With DFT-HSE06, we obtain for Fe2GaC [C2/m] (remark: not the ground state) a minimum optical phonon frequency ω_min at the Γ point (imaginary modes negative) of 104.0 1/cm.